We ran MACE-MPA-0 (machine-learned potential) on a (11$\bar{2}$0)-oriented ScMoO$_2$ surface [R$\bar{3}$m, no. 166] (7.6 Å thin film) and found that its surface energy γ is 0.84 J/m^2. We ran r²SCAN+rVV10 on Ir$_3$Si(001) [I4/mcm] deposited on Ta$_6$S(10$\bar{1}$) [C2/c] and found that its separation work is 5.26 J/m^2, its closest atomic contact across the interface is 2.28 angstrom and its interfacial contact potential is 1.53 eV. When LaYO$_2$(O$_2$) [Cm, no. 8] (temp. 300 K) is calculated with r2SCAN meta-GGA, the 50% quantile of the κ$_L$-weighted phonon frequency distribution is 72 cm⁻¹ and the 90% quantile of the κ$_L$-weighted phonon frequency distribution is 168 cm⁻¹. We ran r²SCAN+rVV10 on InHCl [I4/mmm] and found that its electron occupation of the 5s subshell per indium atom is 1.9, its occupied In 5s band centre relative to the VBM is -2.15 eV, its electron occupation of the 5p subshell per indium atom is 0.9, its electron occupation of the 1s subshell per hydrogen atom is 1.0, its occupied H 1s band centre relative to the VBM is -5.58 eV and its electron occupation of the 3p subshell per chlorine atom is 5.4.